Crystal & Space group & System & Method & Remark & Result \\
\hline
NaPb$_2$MoF$_8$ & No. 10 & - & r2SCAN+U & - & convex hull distance ΔE$_{hull}$ 44 meV per atom; crystallographic density D$_x$ 6.03 g/cc; E$_{form}$ (SOC) -2.623 eV/atom \\
CuPdSnS$_4$ & No. 74 & - & r²SCAN & - & elastic stiffness constant C$_{44}$ 47.3 GPa; elastic stiffness constant C$_{55}$ 47.0 GPa; elastic stiffness constant C$_{66}$ 16.5 GPa \\
V$_3$C$_2$N & No. 12 & - & HSE & - & computed bandgap energy 0.00 eV \\
HfPt2S3Se3 & Cm & sheet, 1 layer & HSE03 & doubtful & surface ionization energy 5.98 eV \\